First-principles data

At the r2SCAN level, Ca2Mg6Zn [No. 12] shows a Bader partial charge averaged over Ca sites of 1.28 e, a Bader partial charge averaged over Mg sites of 0.04 e and a Bader partial charge averaged over Zn sites of -2.82 e. According to r2SCAN+rVV10, EuI2 [No. 62] has a Bader partial charge averaged over Eu sites of 1.48 e and a Bader partial charge averaged over I sites of -0.74 e. At the r2SCAN level, PdCu12Au3 [No. 123] shows a Bader partial charge averaged over Pd sites of -0.40 e, a Bader partial charge averaged over Cu sites of 0.18 e and a Bader partial charge averaged over Au sites of -0.58 e. According to r2SCAN+U+rVV10, RbK2MnCl6 [P21/c] has a Bader partial charge averaged over Rb sites of 0.86 e, a Bader partial charge averaged over K sites of 0.87 e, a Bader partial charge averaged over Mn sites of 1.63 e and a Bader partial charge averaged over Cl sites of -0.70 e.